Simulation summary

formula, space group, system, functional, remark, result
2H-vanadium ditelluride, -, -, r2SCAN+rVV10, -, largest spin moment on one atom 1.235 μB
PdAuP2, No. 164, at 2 gigapascals, OFR2, -, density of states within about 0.2 eV of the Fermi level 0.449 states/eV per atom; mean Fermi velocity 6.048 10⁵ m/s
BiCuO2, No. 11, "Sn incorporated on the Bi sublattice, at the defect's most favorable μ limit", r2SCAN+rVV10 with HSE06 band edges, -, formation energy with Fermi level in mid gap 1.66 eV
Zr3PdZn3, Imm2, -, r2SCAN, -, mean Bader basin volume (Zr) 16.9 Å³; mean Bader basin volume (Pd) 21.3 Å³; mean Bader basin volume (Zn) 18.4 Å³
Ba2MnPtO6, P-3m1, -, r2SCAN+U, -, distance to the next valence band of its spin 0.01 eV
orthorhombic perovskite neodymium scandate, -, T/K = 300, r2SCAN, -, lattice thermal conductivity (a) 4.9 W/(m K); lattice thermal conductivity (b) 5.0 W/(m K); lattice thermal conductivity (c) 5.6 W/(m K)
Mg3MnFe4Mo4O16, No. 8, -, r2SCAN+U, -, volume 11 Å³ per atom
UCu2As2, No. 164, "neutral As-on-Cu antisite defect, 30-atom supercell, elemental reference states", SevenNet-0 (machine-learned potential), -, formation energy 0.4 eV
Mo2N3, No. 193, (11-24) facet, r2SCAN, -, work function 5.0 eV
CsTiSe3, No. 2, -, r2SCAN+rVV10 shifted to the HSE06 gap, -, refractive index at 589 nm (at 13° from b) 2.61; refractive index at 589 nm (at 9° from c) 3.27; refractive index at 589 nm (at 20° from a) 4.70
Rb3Sc2CrS6, No. 12, -, HSE06, -, calculated band gap 2.7 eV
interface between crystalline Ta3AlC4 and a-Al2O3, -, -, r2SCAN with HSE06 band edges, a learned potential made the glass; doubtful, hole barrier 4.614 eV
Hf2ZrTiO8, Cmm2, -1.2% biaxial strain in the (001) plane, PBEsol, -, lowest optical phonon at the zone centre (negative if imaginary) 69.99 cm⁻¹; mean electronic relative permittivity 5.585; long-wavelength refractive index (mean over directions) 2.363
Mg5Pt2AgIn2, P4/mbm, -, r2SCAN, -, "electrons per atom (filled shells, Pt 5d) 9.4; band centre from the Fermi level (filled shells, Pt 5d) -3.63 eV; electrons per atom (filled shells, Ag 4d) 9.9; band centre from the Fermi level (filled shells, Ag 4d) -5.33 eV; electrons per atom (filled shells, In 5s) 1.5; band centre from the Fermi level (filled shells, In 5s) -5.75 eV"
SrMnPoO6, P312, -, r2SCAN, -, quadrupole coupling size (O) 6.04 MHz; highest NQR line (O) 1.62 MHz
C12H12CuN2O8, No. 2, -, HSE06, -, calculated band gap 4.0 eV
L12 Ni3Ge, Pm-3m, (110) surface, r2SCAN, -, work function 4.7 eV
"I41/amd Sn(110) on Pnnm PtGe2(101), fit 2", -, -, r2SCAN+rVV10, -, work of separation 1.63 J/m²; shortest distance across 2.66 Å; contact potential -0.178 eV
Ca2Pt3Zn, No. 166, -, PBEsol with spin–orbit coupling, -, highest phonon energy 31 meV
FeRh3Ga2, No. 164, -, r2SCAN, -, colour CIELAB (L*) 77; colour CIELAB (a*) -1; colour CIELAB (b*) -3; colour CIELAB (C*) 3
SrPbFeNbO6, F-43m, -, SCAN, not the ground state, largest spin moment on one atom 4.148 μB
Ti3Se2S4, No. 12, -, LDA, -, density of states within about 0.2 eV of the Fermi level 0.240 states/eV per atom
Sn3S2Cl2, No. 12, -, HSE06, -, calculated least direct gap 1.80 eV; calculated band gap with spin-orbit coupling 1.31 eV; calculated least direct gap with spin-orbit coupling 1.74 eV
MgBe2Se3, No. 36, -, r2SCAN+rVV10, -, formation energy -1.1 eV per atom